Simulation summary

TaNb2As in No. 82 by r2SCAN -> elastic tensor component C16 5.6 GPa
CaZnSb2 in No. 62 by r2SCAN+rVV10 -> Zn 3d orbital occupancy per atom 10, band center ε_3d − EF of occupied Zn states -8.03 eV, Sb 5s orbital occupancy per atom 1.8, band center ε_5s − EF of occupied Sb states -9.46 eV, Sb 5p orbital occupancy per atom 4.2, band center ε_5p − EF of occupied Sb states -2.87 eV